compound & space group & theory & result \\
\hline
Gd$_{4}$Cu$_{2}$O & I4/mmm & r²SCAN & conventional cell volume 310.5 Å³; number of atoms in the cell 14 \\
brizziite (sodium antimonate) & - & r²SCAN & conventional cell volume (hexagonal axes, Z = 6) 388.8 Å³; volume per atom 12.96 Å³ \\
Mo$_{2}$TaSi$_{3}$ & Amm2 & WC & conventional cell volume 175.4 Å³; number of atoms in the cell 12; volume per atom 14.61 Å³ \\
Ca$_{3}$IrO$_{6}$ & P2$_{1}$/c & r²SCAN & conventional cell volume (Z = 2) 255.4 Å³ \\
LiAgBr$_{2}$ & I$\bar{4}$2d & r2SCAN+rVV10 & conventional cell volume 427.7 Å³; number of atoms in the cell 16 \\
CuGeP2 & Fdd2 & SevenNet-0 (machine-learned potential) & conventional cell volume (32 atoms) 621.1 Å³ \\
Ta$_{4}$VSi$_{3}$ & I4/mcm & PBE & conventional cell volume (Z = 4) 493.4 Å³; volume per atom 15.42 Å³ \\
MnVBO4 & Pnma & r2SCAN+U & conventional cell volume 267.1 Å³; number of formula units Z 4 \\